Calculated properties

| Crystal | Theory | Remark | Electron barrier [eV] | Hole barrier [eV] |
|---|---|---|---|---|
| Nb3Os on top of 6H-SiC(000-1) | r2SCAN with HSE06 band edges | this method failed its lab check | 0.76 | 2.15 |